First-principles data

Electron carriers in tetragonal BaCdSb2 in I4/mmm was studied in r2SCAN+SOC (remark: The undoped crystal's own electrons and holes change the coefficient by 10 μV/K or more up to 10²⁰ per cm³ at 300 K, up to 10²⁰ at 600 K and up to 10²⁰ at 900 K, and the second set's often at heavier doping and lower temperature too. Those values hang on the overlap, and on giving electrons and holes the same relaxation time. r2SCAN can close a real gap), where its absolute Seebeck coefficient S(T = 600 K) at doping level N = 1e+19 cm⁻³ equals -30 μV/K and its absolute Seebeck coefficient S(T = 600 K) at doping level N = 1e+20 cm⁻³ equals -44 μV/K. tetragonal RbAgF4 in I4/mcm was studied in r2SCAN, where its Vzz(F) equals 21.5 ×10²¹ V/m² and its EFG asymmetry (F) equals 0.02. monoclinic Mg3Zr2TaN6 in C2/m was studied in r2SCAN, where its bulk elastic modulus equals 203 GPa. Within r2SCAN, monoclinic Ca3LaIr2 in C2/m is found to have a formation energy of -0.5 eV per atom. Within r2SCAN, hexagonal SrCo2Al9 in P6/mmm is found to have a plasma frequency of 3.36 eV, a Fermi-surface rms average of vF of 7.73 ×10⁵ m/s, an electrical resistivity times electron MFP of 33.8 ×10⁻¹⁶ Ω m², a lowest Drude plasma frequency of 2.95 eV, a Drude plasma energy (maximum over directions) of 4.07 eV and a product of resistivity and electron mean free path along the most favourable axis of 23.6 ×10⁻¹⁶ Ω m². Within r2SCAN with HSE06 band edges, As on F's site in BaMgAsF in P4/nmm (remark: further charges may be stable) is found to have an E_ZPL (electron capture, initial charge +1) of 1.37 eV, a relaxation energy for electron capture in charge state +1 of 0.44 eV, a mean energy of the phonons coupled to electron capture by a center of charge +1 of 31 meV, a Huang–Rhys factor (lower bound) for electron capture in the +1 charge state of 14.2, a classical CC-diagram barrier to nonradiative electron trapping by a defect of charge +1 of 0.49 eV and a photoluminescence peak energy for radiative recombination of a conduction-band electron with the defect in charge state +1 of 0.93 eV. Within r2SCAN+rVV10, KTe2F9 in P-1 is found to have a formation energy of -2.5 eV per atom. orthorhombic ZnAl3As3S in Pmn21 was studied in HSEsol, where its optical dielectric constant equals 7.62, its lowest zone-center optical phonon frequency equals 61 cm-1 and its highest optical phonon frequency for q → 0 including the nonanalytic term equals 419 cm-1. hexagonal Hg3S2Se in P63mc (under an applied pressure of 2 GPa) was studied in r2SCAN, where its lattice parameter a equals 4.207 Å, its unit cell dimension c equals 20.70 Å, its crystallographic density Dx equals 7.799 g/cm3, its average nearest-neighbor distance equals 2.562 Å and its average Hg-site bond length (4 nearest neighbors) equals 2.581 Å. Within HSE06+SOC, the junction between Si and SiGe (Ge content 31.25%), strained to Si (001) is found to have a conduction-band edge of Si0.6875Ge0.3125 above that of Si of 0.0992 eV, a valence-band edge of Si above that of Si0.6875Ge0.3125 of -0.326 eV, a calculated band gap of Si of 1.12 eV and a calculated band gap of Si0.6875Ge0.3125 of 0.896 eV. orthorhombic CoPd5CuGaS2 in C222 (double counting: fixed, bands: pbesol, kelvin: 600) was studied in PBEsol+DMFT at 600 K with a fixed double counting, paramagnetic, where its band gap of the paramagnetic state from DMFT equals 0.0 eV, its m*/m_DFT from DMFT equals 1.62, its electronic specific heat coefficient γ per formula unit from dynamical mean-field theory equals 22.9 mJ/(mol K²), its DMFT long-time local moment along one axis in the paramagnetic state, maximum over sites equals 0.76 μB and its largest DMFT instantaneous on-site magnetic moment (z component) equals 1.58 μB. Within r2SCAN+rVV10 with HSE06 band edges, cubic RbCaF3(100) covered by cubic LaMg(100) (remark: this method failed a lab check: a barrier's change between two metals on one substrate) is found to have a Schottky barrier to the conduction band of 0.654 eV and a Schottky barrier to the valence band of 8.06 eV. Within r2SCAN+rVV10, hexagonal LaGa2(0001)/rhombohedral Ga2O3(0001) (remark: this method failed a lab check: work of separation) is found to have a work of interfacial separation of 2.39 J/m². monoclinic Ca2Sb2O7 in C2/m was studied in Hartree-Fock, where its lowest ω_opt(Γ) (< 0 if imaginary) equals 86.88 cm-1. Within r2SCAN+rVV10, trigonal Rb3TlW2S8 in P-3m1 is found to have a Vzz(Tl) of -5.30 ×10²¹ V/m², an EFG asymmetry (Tl) of 0.00, a Vzz(W) of -5.37 ×10²¹ V/m² and an EFG asymmetry (W) of 0.00. In the lab, PbTe (Fm-3m) shows an electronic permittivity of 34.2 (5.6e+16 carriers per cm³, 300 K, p-type) and a refractive index of 5.63 (long-wavelength electronic limit). rock-salt PbTe in Fm-3m was studied in r2SCAN and r2SCAN+rVV10, where its optical dielectric constant equals 23.4, its ε_ion equals 254, its refractive index equals 4.84, its double refraction equals 0.000, its below-bandgap Fresnel reflectance equals 0.432 and its optical polarizability equals 14.4 Å³ per formula unit. the hexagonal HfRuSi(11-21) surface in P-62m (RuSi termination above Hf) was studied in r2SCAN, where its work function φ equals 4.6 eV. In2Al3As3Sb2 in Imm2 (+1% biaxial strain in the (001) plane) was studied in HSE06, where its longest In–neighbour distance in the first coordination sphere equals 2.771 Å and its strain component in the direction normal to (001) equals -1.005 %. Within MACE-MPA-0 (machine-learned potential), tetragonal CaNi2GeSi in P4/nmm is found to have a V/N of 16 Å³/atom. Interstitial N in La3Ni4P4O2 in I4/mmm was studied in r2SCAN, where its lattice volume expansion due to a single nitrogen interstitial equals 9.8 Å3 and its N-induced change in net cell magnetic moment (one atom added) equals 0.00 μB. Within r2SCAN, WRe2N in P-3m1 is found to have a crystallographic density Dx of 18.91 g/cm3, an E_coh of 7.09 eV per atom and a D(EF) of 0.464 per eV per atom. Within r2SCAN, tetragonal ScPd9Bi2 in P4/mmm is found to have a D(EF) of 0.36 per eV per atom. fcc Pd(110)/cubic CrN(100) was studied in r2SCAN+rVV10, where its shortest nearest-neighbor distance across the interface equals 2.17 Å and its interface dipole potential step ΔV equals 1.24 eV. Within PET-OMAD-S (machine-learned potential), monoclinic Cd2Mg8Se3STe6 in Pm is found to have a V/N of 30 Å³/atom.